{"compound": "Li4Si2Sr", "space_group": "R-3m", "method": "r²SCAN", "total magnetic moment [μB/formula unit]": 0.00}
{"compound": "CrPt5", "space_group": "Pm", "method": "optB86b-vdW", "magnetic moment per formula unit [μB]": 0.00}
{"compound": "Ca2LaNdO4", "space_group": "Imma", "method": "r²SCAN", "remark": "4f moments left out", "net moment per formula unit [μB]": 0.00}
{"compound": "CuO3Zn2", "space_group": "I-4m2", "method": "PBE", "net moment per formula unit [μB]": 0.00}
{"compound": "FeNTi2", "space_group": "P4/nmm", "method": "r²SCAN", "remark": "the magnetic order is undecided", "total spin moment [μB per formula unit]": 1.8}
{"compound": "CrNbPt6", "space_group": "P-6m2", "method": "HISS", "remark": "another spin order may be lower", "total magnetic moment per formula unit [μB]": 3.75}
{"compound": "Au2Cu2Li7Si4", "space_group": "P-42m", "method": "r²SCAN", "magnetic moment [μB per formula unit]": 0.00}
{"compound": "BrEu2P", "space_group": "R-3m", "method": "r²SCAN", "total spin moment per formula unit [μB]": 13.97}
{"compound": "AgCo2In2Pd3", "space_group": "R3m", "method": "optPBE-vdW", "remark": "another spin order may be lower", "magnetic moment per formula unit [μB]": 3.36}
{"compound": "F2H5P", "space_group": "P-421m", "method": "r2SCAN+D4", "magnetic moment [μB per formula unit]": 0.00}
{"compound": "Co6MoW", "space_group": "P-6m2", "method": "MS2", "remark": "other calculations of this phase find no net moment", "total spin moment [μB per formula unit]": 4.04}
{"compound": "CuPSiTi", "space_group": "P4/nmm", "method": "r²SCAN", "net moment [μB/formula unit]": 0.00}
{"compound": "Au2HfPd", "space_group": "Pmn21", "method": "r²SCAN", "net magnetic moment [μB/formula unit]": 0.00}
{"compound": "Fr3OsO4", "space_group": "I4/mmm", "method": "r²SCAN", "net magnetic moment [μB per formula unit]": 1.00}
{"compound": "Nd11Au4In9", "space_group": "Cmmm", "method": "r²SCAN", "remark": "4f moments left out", "magnetic moment per formula unit [μB]": 0.00}
{"compound": "CuKLa2Te6", "space_group": "C2/c", "method": "r2SCAN+rVV10", "magnetic moment per formula unit [μB]": 0.00}
{"compound": "O11Sn4W", "space_group": "P21/c", "method": "r²SCAN", "total magnetic moment [μB/formula unit]": 0.00}
{"compound": "CaHfAs2", "space_group": "R-3m", "method": "r²SCAN", "total magnetization per formula unit [μ_B]": 0.00}
{"compound": "alumotantite (AlO4Ta)", "method": "r²SCAN", "magnetic moment per formula unit [μB]": 0.00}
{"compound": "SrTiAsF", "space_group": "P4/nmm", "method": "r²SCAN", "total magnetization per formula unit [μ_B]": 1.61}
{"compound": "Al13Cu3H10O26", "space_group": "R-3m", "method": "r²SCAN", "total magnetization [μB per formula unit]": 0.00}
{"compound": "CrNiO6V", "space_group": "Cm", "method": "r2SCAN+U", "total magnetization [μB per formula unit]": 0.00}
{"compound": "IIn", "space_group": "Cmcm", "method": "optB86b-vdW", "total magnetic moment [μB/formula unit]": 0.00}
{"compound": "NZn2Zr4", "space_group": "Fd-3m", "method": "r²SCAN", "magnetic moment [μB/formula unit]": 0.00}
{"compound": "BS2Tl", "space_group": "R-3m", "method": "r2SCAN+rVV10", "net moment per formula unit [μB]": 0.00}
{"compound": "Br3Hf2I", "space_group": "Cm", "method": "r2SCAN+rVV10", "total magnetization [μB per formula unit]": 0.00}
{"compound": "K3Te4Tl4", "space_group": "Immm", "method": "PBEsol", "magnetic moment per formula unit [μB]": 0.00}
{"compound": "CoCuNiRh", "space_group": "C2", "method": "PBEsol", "remark": "another spin order may be lower", "total magnetic moment [μB per formula unit]": 3.20}
{"compound": "BaO6S2", "space_group": "Pa-3", "method": "HSE06", "net magnetic moment [μB/formula unit]": 0.00}
{"compound": "Ruddlesden-Popper Ba2O4Sn", "space_group": "I4/mmm", "method": "HSE06", "net moment [μB/formula unit]": 0.00}
{"compound": "BO3Y", "space_group": "R-3c", "method": "r2SCAN+rVV10", "total magnetic moment [μB per formula unit]": 0.00}
{"compound": "CoMnZn4", "space_group": "P4/mmm", "method": "r²SCAN", "remark": "another spin order may be lower", "magnetic moment [μB/formula unit]": 5.20}